Simulation summary

compound & space group & functional & plasma frequency [eV] & rms Fermi velocity [×10⁵ m/s] & resistivity times mean free path [×10⁻¹⁶ Ω m²] & lowest plasma frequency [eV] & highest plasma frequency [eV] & resistivity times mean free path along best axis [×10⁻¹⁶ Ω m²] \\
\hline
GaY$_6$P$_2$Se$_3$ & C2/m, No. 12 & DFT (r2SCAN) & 3.03 & 5.63 & 31.8 & 2.71 & 3.18 & 29.1 \\
ErRhSn & P-62m & DFT (r2SCAN) & 3.39 & 4.22 & 20.4 & 2.91 & 4.19 & 13.6 \\